DFT results

amorphous Zr₀.₄₅Ti₀.₂Mo₀.₀₆Si₀.₂₉ / r²SCAN (remark: a learned potential made the glass; this method failed its lab check) / total thermal conductivity λ at T = 100 K: 1.64 W/mK / total thermal conductivity λ at T = 150 K: 2.32 W/mK / total thermal conductivity λ at T = 200 K: 2.97 W/mK / total thermal conductivity λ at T = 250 K: 3.60 W/mK / total thermal conductivity λ at T = 400 K: 5.51 W/mK / total thermal conductivity λ at T = 500 K: 6.80 W/mK
amorphous Ta₀.₃₆Si₀.₁₄N₀.₅ / r²SCAN (remark: a learned potential made the glass; this method failed its lab check) / total thermal conductivity λ at T = 100 K: 0.670 W/mK / total thermal conductivity λ at T = 150 K: 0.903 W/mK / total thermal conductivity λ at T = 200 K: 1.11 W/mK / total thermal conductivity λ at T = 250 K: 1.31 W/mK / total thermal conductivity λ at T = 400 K: 1.88 W/mK / total thermal conductivity λ at T = 500 K: 2.26 W/mK
amorphous W₀.₇₄Pt₀.₀₈P₀.₁₈ / r²SCAN (remark: a learned potential made the glass; this method failed its lab check) / total thermal conductivity λ at T = 100 K: 1.92 W/mK / total thermal conductivity λ at T = 150 K: 2.72 W/mK / total thermal conductivity λ at T = 200 K: 3.49 W/mK / total thermal conductivity λ at T = 250 K: 4.24 W/mK / total thermal conductivity λ at T = 400 K: 6.52 W/mK / total thermal conductivity λ at T = 500 K: 8.06 W/mK
amorphous Ta76Ni12Si12 / r²SCAN (remark: a learned potential made the glass; this method failed its lab check) / total thermal conductivity λ at T = 100 K: 1.85 W/mK / total thermal conductivity λ at T = 150 K: 2.63 W/mK / total thermal conductivity λ at T = 200 K: 3.38 W/mK / total thermal conductivity λ at T = 250 K: 4.14 W/mK / total thermal conductivity λ at T = 400 K: 6.42 W/mK / total thermal conductivity λ at T = 500 K: 7.96 W/mK